Computed values

Formula, Space group, Theory, Highest polar longitudinal frequency [cm-1]
rhombohedral BaBi2Al2O7, "R32, no. 155", r2SCAN, 961
LBO (LiB3O5), Pna21, r2SCAN, 1568
triclinic MgW4O12, "P1, no. 1", r²SCAN+U and HSE06, 969
triclinic NaEu(C2O4)(SO3)·3H2O, "P-1, no. 2", PBEsol+U, 3544
cubic Mg6PdO8, "Fm-3m, no. 225", r2SCAN, 690
C10H8MnN6O4S2, P-1, r²SCAN+rVV10 and HSE06, 3233
rhombohedral MgAl2S4 (magnesium thioaluminate), "R-3m, no. 166", r²SCAN and r²SCAN+rVV10, 596
tetragonal BiGa2S4, "P4/nnc, no. 126", r2SCAN, 396
hexagonal KZnAs, "P63/mmc, no. 194", r²SCAN and r²SCAN+rVV10, 272
3R-Lu2CCl2, -, r²SCAN and r²SCAN+rVV10, 590
trigonal ordered Rb1.5Na0.5WO4, "P-3m1, no. 164", r2SCAN, 953
O3-type sodium chromium disulfide, -, r²SCAN and HSE06, 369
hexagonal ordered W0.75Mo0.25SeS, "P-6m2, no. 187", r²SCAN and r²SCAN+rVV10, 429
CrTa2O5N, Pmn21, r²SCAN+U and HSE06, 872
hexagonal TlCu(CO3)(OH), "P63/m, no. 176", r²SCAN+rVV10 and HSE06, 3765
monoclinic Dy2W3O12 (dysprosium tungstate), "C2/c, no. 15", r2SCAN, 975
glauberite (sodium calcium sulfate), -, r2SCAN, 1222
Ba2YAlS5, Cmc21, r²SCAN and r²SCAN+rVV10, 507
AlSiO3(OH), P21/c, r2SCAN, 3045
monoclinic Ca3HfSi2O9, "P21/c, no. 14", r2SCAN, 1092
orthorhombic CsNdHgSe3, "Cmcm, no. 63", r²SCAN and r²SCAN+rVV10, 196
BaSr2Sb2, P-3m1, r²SCAN and r²SCAN+rVV10, 162
monoclinic tungsten trioxide, "P21/c, no. 14", r2SCAN, 1047
beta-chromium phosphate, -, PBEsol+U, 1174